crystal  space group  functional  result
NbPdCa$_{2}$O$_{6}$  No. 11  r²SCAN  electron density of states mass 3.0 m_e; effective density of conduction states at 300 K 1.3e+20 per cm³; distance to the next conduction band of its spin 0.25 eV; hole mass 2.0 m_e; hole density of states mass 3.1 m_e; effective density of valence states at 300 K 1.4e+20 per cm³
NiSr$_{2}$H$_{5}$  No. 107  r²SCAN  electron density of states mass 1.1 m_e; effective density of conduction states at 300 K 3.1e+19 per cm³; distance to the next conduction band of its spin 1.41 eV; hole mass 2.4 m_e; hole density of states mass 6.3 m_e; effective density of valence states at 300 K 3.9e+20 per cm³
Zr2Ir2BiSb  #6  r²SCAN  electron density of states mass 0.22 m_e; effective density of conduction states at 300 K 2.6e+18 per cm³; distance to the next conduction band 0.37 eV; hole mass 0.59 m_e; hole density of states mass 1.7 m_e; effective density of valence states at 300 K 5.4e+19 per cm³
TiCs$_{2}$P$_{4}$O$_{13}$  No. 2  r²SCAN  electron density of states mass 11 m_e; effective density of conduction states at 300 K 9.7e+20 per cm³; distance to the next conduction band 0.00 eV; hole density of states mass 26 m_e; effective density of valence states at 300 K 3.3e+21 per cm³; distance to the next valence band 0.00 eV
Bi$_{2}$DyNa$_{3}$S$_{6}$  No. 12  r²SCAN  electron density of states mass 1.5 m_e; effective density of conduction states at 300 K 4.5e+19 per cm³; distance to the next conduction band 0.79 eV; hole mass 0.68 m_e; hole density of states mass 1.2 m_e; effective density of valence states at 300 K 3.4e+19 per cm³
Ni$_{5}$Se$_{4}$O$_{12}$Br$_{2}$  No. 2  r²SCAN+U  electron density of states mass 8.0 m_e; effective density of conduction states at 300 K 5.7e+20 per cm³; distance to the next conduction band of its spin 0.03 eV; hole mass 5.1 m_e; hole density of states mass 5.4 m_e; effective density of valence states at 300 K 3.1e+20 per cm³
Ga$_{2}$NiO$_{4}$  No. 160  r²SCAN+U  electron density of states mass 0.28 m_e; effective density of conduction states at 300 K 3.7e+18 per cm³; distance to the next conduction band of its spin 1.29 eV; hole mass 6.2 m_e; hole density of states mass 11 m_e; effective density of valence states at 300 K 8.9e+20 per cm³
Ag$_{3}$Cl$_{2}$F  No. 36  r²SCAN  electron density of states mass 0.33 m_e; effective density of conduction states at 300 K 4.7e+18 per cm³; distance to the next conduction band 3.24 eV; hole mass 1.5 m_e; hole density of states mass 2.3 m_e; effective density of valence states at 300 K 8.7e+19 per cm³